Calculated properties

Task: estimate the r2SCAN result for WAl₂CN₂ (R3m).
Answer: smallest principal value of ħω_p 1.05 eV, intermediate principal plasma energy normalized to the largest 1, solar absorptance of a flat surface 51 %, Q_LSP (−ε′/ε″) at 555 nm 0.00 and reflectance at 555 nm 32 %

Task: estimate the r2SCAN result for TiTa2Nb (P4/mmm).
Answer: average Bader volume per Ti atom 11.6 Å³, average Bader volume per Ta atom 20.9 Å³ and average Bader volume per Nb atom 17.8 Å³

Task: estimate the r²SCAN+rVV10 result for a film of trigonal NiTe₂(0001) on cubic Si(111).
Answer: closest atomic contact across the interface 2.61 Å

Task: estimate the r2SCAN result for Zn₄AgBa₂Ge₃ (P-4m2).
Answer: absorption cross section per unit volume of a small sphere in water from 400 to 700 nm 13 μm²/μm³ and absorption cross section per unit volume of a small sphere in water from 700 to 1350 nm 5.7 μm²/μm³

Task: estimate the r²SCAN+rVV10 result for glassy Si₀.₇₂Ca₀.₁₆P₀.₀₆Ti₀.₀₆O₁.₈₇ (remark: a learned potential made the glass).
Answer: vibrational specific heat (harmonic, T = 500 K) 0.935 kJ/(kg K) and vibrational specific heat (harmonic, T = 600 K) 0.991 kJ/(kg K)

Q: What does r2SCAN give for InTiHf₃ (Cmcm)?
A: The Hf 5d PDOS at EF (states/eV/Hf atom) is 0.87, the Ti 3d PDOS at EF (states/eV/Ti atom) is 0.89, the In 5s PDOS at EF (states/eV/In atom) is 0.026 and the In 5p PDOS at EF (states/eV/In atom) is 0.27.

Q: What does r²SCAN's bands fitted to HSE06's (with spin-orbit coupling) give for SnCu₃P₇ (P2₁/m) (temperature: 600, bands: hse06, carriers: electrons, doping: 19)?
A: The HSE06+SOC band gap of the bands used is 1.14 eV.

Task: estimate the HSE06 result for Ta on Li's site in LiTa3O8 (C2/c).
Answer: zero-phonon line energy E_ZPL for capture of a hole by the defect with charge +3 3.98 eV, Franck–Condon shift for hole capture at charge +3 1.00 eV, mean phonon energy Eph for capture of a hole by the +3 charge state 84 meV, HR factor S, lower limit (h⁺ capture, charge state +3) 11.8, classical activation energy for non-radiative capture of a hole by the defect with charge +3 2.24 eV and luminescence band maximum for radiative capture of a hole by the defect with charge +3 2.99 eV

Q: What does r²SCAN+U give for CoKP₃O₉ (P-6c2)?
A: The energy above the hull (EAH) is 11 meV atom⁻¹ and the volumetric mass density is 2.96 g cm⁻³.

Task: estimate the SevenNet-0 (machine-learned potential) result for OsBaF₆ (R-3m).
Answer: shear modulus (VRH average) 9.02 GPa, E_VRH 25.47 GPa, C11 60.62 GPa, C12 52.89 GPa, C13 31.40 GPa and C33 80.39 GPa

Q: What does r2SCAN give for PdNa₂Se₂ (Immm)?
A: The minimum Pd–Se interatomic distance is 2.48 Å and the minimum Na–Se interatomic distance is 3.06 Å.

Task: estimate the PET-MAD-S 1.6 (machine-learned potential) result for chalcopyrite CuBSe₂ (I-42d) (uniaxial strain ∥ [110]: +1.5%).
Answer: volume 17.0 Å^3/atom